Calculated properties

Compound  Symmetry  Functional  Remark  Result
barium lead iodide (BaPb₂I₆)  P6̄2m, No. 189  vdW-DF-cx  -  magnetic moment per atom 0.00 μB per atom
A15 Nb₃Sb  -  DFT-r2SCAN  doubtful  near-Fermi-level density of states (DOS, window half-width ≈ 0.2 eV) 0.410 states/eV per atom